Calculations on Zn3CuAg2 in Cmmm with PBEsol yield a cell volume V (24 atoms) of 341.7 Å³. With r²SCAN+SOC, we obtain for MoTiC in Pmn2_1 a cell volume V of 74.92 Å³, a number of formula units Z of 2 and a volume per atom of 12.49 Å³. With TPSS, we obtain for Ti4P5 in I4/m a cell volume V of 297.2 Å³, a number of atoms in the cell of 18 and a volume per atom of 16.51 Å³. Calculations on lanthanum orthoferrite in P-3m1 with PET-OMat-S (machine-learned potential) yield a cell volume V (10 atoms) of 134.7 Å³. Calculations on TiPtSi in F-43m with rev-vdW-DF2 yield a cell volume V (12 atoms) of 204.0 Å³. Calculations on Mo3Sb in Pm-3n with PBEsol yield a cell volume V (Z = 2) of 129.8 Å³ and a volume per atom of 16.23 Å³. Calculations on Co5FeGe3 in P6_3/mcm with r²SCAN yield a cell volume V (Z = 2) of 209.5 Å³. With r²SCAN+rVV10, we obtain for carbon in R-3m a cell volume V (hexagonal axes) of 107.9 Å³ and a number of atoms in the cell of 12. With r²SCAN, we obtain for NiSm3Si2 in Pnma a cell volume V of 556.6 Å³ and a number of formula units Z of 4. With GFN1-xTB (tight binding), we obtain for Al2InAs2P in P3m1 a cell volume V of 137.8 Å³ and a number of atoms in the cell of 6. With r²SCAN, we obtain for Ir5CoTi6 in Cmmm a cell volume V (Z = 2) of 351.8 Å³ and a volume per atom of 14.66 Å³. Calculations on MoIr3Al2 in P4/mmm with PET-MAD-S 1.6 (machine-learned potential) yield a cell volume V of 83.79 Å³ and a number of formula units Z of 1. With PBE, we obtain for Sn4Mg7Li in P-43m a cell volume V of 313.1 Å³, a number of atoms in the cell of 12 and a volume per atom of 26.09 Å³. With PBE, we obtain for Al2PtRh in P4/mmm a cell volume V (4 atoms) of 56.54 Å³. Calculations on WSnS3Se in C2/m with BEEF-vdW yield a cell volume V of 588.2 Å³ and a number of atoms in the cell of 24. Calculations on BeZnTe2 in Cm with r²SCAN+rVV10 yield a cell volume V of 401.9 Å³ and a number of formula units Z of 4. Calculations on Sn3Ir2NiScLa2 in Amm2 with r²SCAN yield a cell volume V (Z = 2) of 386.8 Å³. Calculations on HfPt6Ag in R-3m with r²SCAN yield a cell volume V (hexagonal axes, Z = 6) of 761.8 Å³. Calculations on NbPbS2 in P63/mmc with r²SCAN yield a cell volume V (Z = 2) of 177.1 Å³. With r²SCAN, we obtain for CsSbCl6 in R-3m a cell volume V (hexagonal axes, Z = 3) of 771.6 Å³. Calculations on Zr4CN2 in I-4m2 with SOGGA yield a cell volume V of 193.1 Å³ and a number of atoms in the cell of 14. Calculations on Zn3CdS2Se2 in Cmm2 with PBEsol yield a cell volume V of 353.8 Å³ and a number of formula units Z of 2. With PBEsol, we obtain for PbRh4Mg4Si3 in I4mm a cell volume V (24 atoms) of 411.5 Å³ and a volume per atom of 17.14 Å³. With MACE-MPA-0 (machine-learned potential), we obtain for SnSiO4 in I-4 a cell volume V of 223.1 Å³ and a number of atoms in the cell of 12. Calculations on Li2CdSn in Fm-3m with r²SCAN yield a cell volume V (16 atoms) of 299.0 Å³. Calculations on PtNa2Cl6 in Fm-3m with r²SCAN+rVV10 yield a cell volume V of 853.2 Å³ and a number of formula units Z of 4. With r²SCAN+rVV10, we obtain for Y2Ce2CI5 in C2/m a cell volume V of 645.4 Å³ and a number of formula units Z of 2. With LDA, we obtain for MgAg2GeO4 in I-4 a cell volume V (Z = 2) of 211.2 Å³. With r²SCAN, we obtain for AlIn2BN4 in Pm a cell volume V (Z = 1) of 90.98 Å³. Calculations on BaSr5S6 in C2/m with r²SCAN+rVV10 yield a cell volume V of 675.1 Å³ and a number of formula units Z of 2. With r²SCAN+rVV10, we obtain for PbCd2F6 in P-31m a cell volume V (9 atoms) of 147.8 Å³. With r²SCAN, we obtain for gamma-trilithium phosphate a cell volume V of 312.0 Å³ and a number of formula units Z of 4.